First-principles data

Within DFT-HSE06, RbCdPO4 in P21/m, #11 is found to have a calculated E_gap of 4.82 eV.

Within r2SCAN+rVV10, Pd(111) on NiSi2(111) (fluorite structure) (remark: this method failed its lab check) is found to have a W_sep of 4.01 J m⁻², a metal–substrate work of adhesion W_a (not exceeding 2σ_metal) of 3.78 J m⁻² and a contact angle of 0 deg.

Within r2SCAN+U shifted to the HSE06 gap, Ba2ScWO6 in C2/m, #12 is found to have a long-wavelength refractive index of 2.22, an ε_∞ of 4.94, a refractive index n (λ = 589 nm) of 2.31, a birefringence in the long-wavelength limit of 0.117, a double refraction for 589 nm light of 0.154 and an optical absorption edge at 1 μm⁻¹ (direct transitions only) of 1.32 eV.

a-Si0.46B0.3P0.24O1.97 was studied in r2SCAN+rVV10 (remark: a learned potential made the glass; this method failed its lab check; its conductivities tend to be low), where its 600 K thermal conductivity by the Allen-Feldman (AF) method equals 0.927 W/m-K.

Within r2SCAN+rVV10, the orthorhombic InGaN2 (010) [wurtzite (10-10)]/TiO2 (100) [P42/mnm] interface is found to have a W_sep of 1.41 J m⁻², a shortest nearest-neighbor distance across the interface of 1.85 Å and an interface dipole (ID) of -0.372 eV.

the In0.3125Al0.625Ga0.0625P/InxAl1−xAs (x = 0.125) heterojunction on In0.375Ga0.625P(001) was studied in HSE06 with spin–orbit coupling, where its conduction band discontinuity ΔE_c (positive if higher in In0.125Al0.875As) equals 0.0506 eV, its valence band discontinuity ΔE_v (positive if higher in In0.3125Al0.625Ga0.0625P) equals -0.440 eV, its calculated band gap of In0.3125Al0.625Ga0.0625P equals 2.19 eV and its calculated band gap of In0.125Al0.875As equals 1.80 eV.

Within r2SCAN with spin–orbit coupling, holes in CaB4O6F2 in P-1, #2 (remark: The holes are so heavy that they may hop rather than move in bands, which the calculation assumes) is found to have a S at carrier concentration 1e+18 cm⁻³ and T = 300 K of 806 μV K⁻¹, a S at carrier concentration 1e+19 cm⁻³ and T = 300 K of 608 μV K⁻¹, a S at carrier concentration 1e+20 cm⁻³ and T = 300 K of 409 μV K⁻¹ and a S at carrier concentration 1e+21 cm⁻³ and T = 300 K of 208 μV K⁻¹.

Within r2SCAN+rVV10, the cubic Mo3Si (100)/cubic SiC2N4 (100) interface is found to have a shortest nearest-neighbor distance across the interface of 2.28 Å and an interface dipole (ID) of -1.32 eV.

V (110) on a NaF (001) (rock salt structure) substrate was studied in r2SCAN+rVV10 (remark: this method failed a lab check: a work of adhesion's change between two substrates), where its W_sep equals 0.47 J m⁻², its metal–substrate work of adhesion W_a (not exceeding 2σ_metal) equals 0.47 J m⁻² and its contact angle equals 147 deg.

Ga3BP4 in R3m, #160 was studied in GFN1-xTB (tight binding), where its atomic volume equals 20.0 Å3/atom.

The point defect Te_{Sb} in AuSbO3 in C2/m, #12 (host decomposition products as atomic reservoirs) was studied in r2SCAN with HSE06 band edges (remark: further charges may be stable; The perfect crystal gains by a distortion that a defect or a carrier set off in another calculation, so it is probably unstable at 0 K, and these numbers are for the undistorted form), where its formation energy with the Fermi level at midgap equals 1.47 eV.

Mg3Rh4Al in P4/mmm, #123 was studied in DFT-r2SCAN, where its shear elastic modulus equals 78.4 GPa, its Young's modulus E equals 199 GPa, its Poisson's coefficient ν equals 0.27, its crystal density equals 7.42 g/cm3, its inverse volume compressibility equals 145 GPa and its universal elastic anisotropy index equals 0.08.

Co6Zn2CN in P4/mmm was studied in DFT-r2SCAN, where its shortest Co–C bond length equals 1.86 Å, its shortest Co–N bond length equals 1.86 Å and its shortest Co–Zn bond length equals 2.62 Å.

Within DFT-r2SCAN, Nb3Ga2 in P4/mbm, #127 is found to have an electron-phonon interaction constant λ_el-ph of 0.22, a relative contribution of the three lowest phonon branches to λ of 19 %, a superconducting transition temperature of 0.00 K, a superconducting Tc from anisotropic theory of 0.00 K, a phonon-enhanced Sommerfeld coefficient of 5.4 mJ/(K² mol of formula units) and a Fermi-level density of states g(E_F) summed over spin of 0.37 per eV per atom.

Electrons in Ca3P6O6N8 in P-3, #147 was studied in HSE06 with spin–orbit coupling, where its S at carrier concentration 1e+18 cm⁻³ and T = 300 K equals -461 μV K⁻¹, its S at carrier concentration 1e+19 cm⁻³ and T = 300 K equals -266 μV K⁻¹, its S at carrier concentration 1e+20 cm⁻³ and T = 300 K equals -103 μV K⁻¹ and its S at carrier concentration 1e+21 cm⁻³ and T = 300 K equals -52 μV K⁻¹.

Within DFT-r2SCAN, Sc2CoAl4Si2 in I4/mmm, #139 is found to have an electrical resistivity at 300 K of 20.0 μΩ-cm.

Within r2SCAN+rVV10, Y4GaPTe2 in P2/m, #10 is found to have a position of the reflectivity dip of 600 nm and a reflectance at the dip minimum of 30 %.

Within r2SCAN+U+rVV10, KNaFe2Cl6 in C2/c, #15 is found to have an average Bader charge of K of 0.87 e, an average Bader charge of Na of 0.88 e, an average Bader charge of Fe of 1.33 e and an average Bader charge of Cl of -0.74 e.

B_{Si}-C_{Si} in α-quartz SiO2 in P3221, #154 was studied in PBE0 (remark: the host may rearrange around B_Si–C_Si(+1)), where its (+1/0) thermodynamic transition level above the valence band edge equals 1.12 eV.

In experiments on Co2SiO4 (Pnma), the ordered moment is 3.3 μB (orthorhombic, for Co, 4.2 K). Within B3LYP, olivine Co2SiO4 is found to have a spin magnetic moment of Co of 2.62 μB.

Within r2SCAN+U and HSE06, FeTa2O6 in P42/mnm, #136 is found to have a wavenumber ν̃ of the most intense IR line of 213 cm-1, an I_IR of the strongest band of 4119 km/mol, a total integrated IR intensity of 13723 km/mol and a highest LO frequency of the IR-active modes of 876 cm-1.

Tl4VF7 in C2/m, #12 was studied in DFT-HSE06, where its magnitude of the largest V magnetic moment within atomic spheres equals 1.52 μB.

Within DFT-r2SCAN, Cu2PtSe4 in Imma, #74 is found to have a Cu 3d partial density of states at the Fermi level per eV per Cu atom of 0.44, a Pt 5d partial density of states at the Fermi level per eV per Pt atom of 0.096 and a Se 4p partial density of states at the Fermi level per eV per Se atom of 0.58.

Within r2SCAN with the coupling to phonons, Zr4Nb4Ni in Cmcm, #63 (spin-orbit: if heavy) is found to have a Sommerfeld constant from r2SCAN with any spin-orbit coupling correction included of 49.15 mJ/(mol K²).